Computed values

compound	space group	theory	result
tungsten niobium selenide (W₃NbSe₈)	P6̄m2, #187	PBEsol+DMFT	electronic heat capacity coefficient γ 8.15 mJ/(mol K²)
nickel zinc germanide (Ni₂ZnGe)	Fm3̄m, #225	r²SCAN	vibrational entropy (50 K) 15.6 J/(mol K); vibrational entropy (100 K) 49.6 J/(mol K); vibrational entropy (200 K) 104.4 J/(mol K); vibrational entropy (298 K) 141.2 J/(mol K); vibrational entropy (600 K) 209.2 J/(mol K); vibrational entropy (1000 K) 259.6 J/(mol K)